Simulation summary

We ran PBEsol, harmonic, at constant volume on EuTaN2 (R-3m) and found that its harmonic C_v(298 K) from PBEsol is 80.4 J/(mol K).
When La2SnSe4 (I-42d) (element: Sn) is calculated with PBEsol, harmonic, at constant volume, the harmonic C_v(298 K) from PBEsol is 170.1 J/(mol K).
We ran PBEsol, harmonic, at constant volume on CsLaCdTe3 (Cmcm) (element: Cs) and found that its harmonic C_v(298 K) from PBEsol is 147.0 J/(mol K).
When Ag2Te3Se (P-3m1) is calculated with PBEsol, harmonic, at constant volume, the harmonic C_v(298 K) from PBEsol is 147.0 J/(mol K).
When BiTh (Fm-3m, cubic) is calculated with PBEsol, harmonic, at constant volume, the harmonic C_v(298 K) from PBEsol is 49.0 J/(mol K).
We ran PBEsol, harmonic, at constant volume on Zn2Nd (Imma, orthorhombic) and found that its harmonic C_v(298 K) from PBEsol is 72.6 J/(mol K).
When Sn3Sc5 (P63/mcm, hexagonal) is calculated with PBEsol, harmonic, at constant volume, the harmonic C_v(298 K) from PBEsol is 188.8 J/(mol K).
We ran PBEsol, harmonic, at constant volume on Li2SiF6 (P42/m, tetragonal) and found that its harmonic C_v(298 K) from PBEsol is 170.1 J/(mol K).
When Bi10In13K4 (I-43m, cubic) (element: K) is calculated with PBEsol, harmonic, at constant volume, the harmonic C_v(298 K) from PBEsol is 662 J/(mol K).
We ran PBEsol, harmonic, at constant volume on SnBaS2 (P21/c, monoclinic) and found that its harmonic C_v(298 K) from PBEsol is 94.8 J/(mol K).
We ran PBEsol, harmonic, at constant volume on AlAuHf (P63mc, hexagonal) and found that its harmonic C_v(298 K) from PBEsol is 69.9 J/(mol K).
We ran PBEsol, harmonic, at constant volume on TiSb2 (I4/mcm) (element: Sb) and found that its harmonic C_v(298 K) from PBEsol is 70.8 J/(mol K).
When NdPd2Ag5 (I4/mmm) is calculated with PBEsol, harmonic, at constant volume, the harmonic C_v(298 K) from PBEsol is 194.4 J/(mol K).
When BeHfSi (P63/mmc, hexagonal) (element: Hf) is calculated with PBEsol, harmonic, at constant volume, the harmonic C_v(298 K) from PBEsol is 57.9 J/(mol K).
We ran PBEsol, harmonic, at constant volume on ScNbOs2 (Fm-3m) and found that its harmonic C_v(298 K) from PBEsol is 92.4 J/(mol K).
We ran PBEsol, harmonic, at constant volume on InYBa2O5 (Ima2, orthorhombic) and found that its harmonic C_v(298 K) from PBEsol is 193.5 J/(mol K).
We ran PBEsol, harmonic, at constant volume on CdCsSb (P-6m2, hexagonal) (element: Cs) and found that its harmonic C_v(298 K) from PBEsol is 73.5 J/(mol K).
When Sn5BeIr6B (P-62m, hexagonal) is calculated with PBEsol, harmonic, at constant volume, the harmonic C_v(298 K) from PBEsol is 292 J/(mol K).
When Cu3LiNa2N2 (C2/m, monoclinic) is calculated with PBEsol, harmonic, at constant volume, the harmonic C_v(298 K) from PBEsol is 166.4 J/(mol K).
When B2 ScRh (Pm-3m) is calculated with PBEsol, harmonic, at constant volume, the harmonic C_v(298 K) from PBEsol is 46.6 J/(mol K).
We ran PBEsol, harmonic, at constant volume on GaRuHo2 (P4/mmm, tetragonal) and found that its harmonic C_v(298 K) from PBEsol is 97.2 J/(mol K).
When CuLa2KTeS3 (Cmcm, orthorhombic) (element: K) is calculated with PBEsol, harmonic, at constant volume, the harmonic C_v(298 K) from PBEsol is 189.6 J/(mol K).
When TlInPb2 (R-3m) is calculated with PBEsol, harmonic, at constant volume, the harmonic C_v(298 K) from PBEsol is 99.2 J/(mol K).
When OsNbSb (F-43m, cubic) (element: Sb) is calculated with PBEsol, harmonic, at constant volume, the harmonic C_v(298 K) from PBEsol is 70.5 J/(mol K).